Calculated properties

We ran PBEsol+DMFT at 600 K on CaMnN₂ in P2₁/c (double counting: following, bands: pbesol, kelvin: 600) and found that its smaller of the magnetic-ion shares of the valence and conduction band edge states in DMFT, taken as 0 when no gap exists or a wide band sets it is 0.00 %.

We ran HSE12s on CuGa₂AsSe₂ in I-4m2 and found that its optical absorption threshold at 10 per micron is 2.270 eV, its reflectivity at 589 nm is 28.41 %, its refractive index at 589 nm is 3.249, its absorption index k at 589 nm is 0.314, its refractive index at 193 nm is 2.815 and its absorption index k at 193 nm is 2.082.

When Cd_Fe in Co₂FeSi in Fm-3m (1-in-8 replacement) is calculated with DFT (PBEsol), the density of states N(E) averaged over approximately EF ± 0.4 eV is 0.943 states/eV per atom, the spin polarization near the Fermi level is -59.06 %, the total spin magnetic moment of the cell is 38.56 μB and the largest local magnetic moment (spin contribution) is 2.791 μB.

When MoCu₃ in Pm-3n is calculated with MACE-MPA-0 (machine-learned potential), the volume per atom is 13 Å³/atom.

We ran DFT (r2SCAN) on RbAcPdO₃ in C2/m and found that its K0 is 72 GPa.

When Cs2Ga2As2O in C2/m is calculated with r²SCAN+rVV10, the effective mass of electrons along the crystallographic b axis is 0.13 m0, the electron effective mass in a direction tilted 7 degrees from the a axis is 0.57 m0 and the effective mass of electrons at an angle of 7° to the normal of the ab plane is 5.2 m0.

When Mg_Al in CuAlSnSe₄ in I-4 (optimal growth conditions for forming the defect) is calculated with r²SCAN+rVV10 with HSE06 band edges, the defect formation energy with EF halfway between the VBM and CBM is 0.65 eV.

We ran hybrid DFT (HSE06) on Hᵢ in stannite-type Cu₂CdGeTe₄ and found that its transition level ε(+/0) measured from the VBM is 0.67 eV and its transition level ε(+/0) measured down from the CBM is 0.02 eV.

We ran r²SCAN+rVV10 shifted to the HSE06 gap on Rb₂Th₂S₅ in Cmce and found that its na(589 nm) is 2.32, its refractive index nb at 589 nm is 2.62 and its real part of the refractive index for E ∥ c at 589 nm is 2.62.

When SrCu₂GaAl in P4/nmm is calculated with DFT (r2SCAN), the spectral reflectance R(λ) at 450 nm is 67 %, the spectral reflectance R(λ) at 550 nm is 72 %, the spectral reflectance R(λ) at 633 nm is 76 % and the spectral reflectance R(λ) at 650 nm is 77 %.

We ran r²SCAN+rVV10 on the SbSiSe₃ (0001) surface in R-3 (3 Se termination above Si, from the bulk band edges) and found that its surface ionization potential (IP) is 5.1 eV.

When Fr₂NpBr₆ in Fm-3m is calculated with r²SCAN+U, the E_f is -1.9 eV/atom.

We ran r²SCAN+rVV10 on the Sr₅Bi₃ (10-10) surface in P6₃/mcm (SrBi termination above Sr and, on the other side, Sr termination above Sr and Bi) and found that its average surface formation energy is 0.68 J m-2 and its directionally averaged mean tensile surface stress f is 0.5 N/m.

We ran PBEsol+SOC on SrAl2S4 in I422 (on the lattice of BaAl2S4) and found that its computed Eg (direct) is 3.735 eV.

We ran r²SCAN+rVV10 on amorphous Zr77Al23 oxynitride with 28% N (remark: a learned potential made the glass) and found that its average Born effective charge of Al is 3.00 e, its average Born effective charge of N is -3.14 e, its average Born effective charge of O is -2.55 e and its average Born effective charge of Zr is 4.94 e.

We ran r²SCAN+U on FeAlTiO₅ in Cmc2₁ and found that its electron DOS effective mass is 7.6 m0, its conduction-band effective DOS at 300 K is 5.2e+20 per cm³, its energy distance to the next-lowest conduction band with the same spin orientation is 0.00 eV, its hole mass is 3.8 m0, its hole density-of-states effective mass is 5.0 m0 and its VB effective density of states at 300 K is 2.8e+20 per cm³.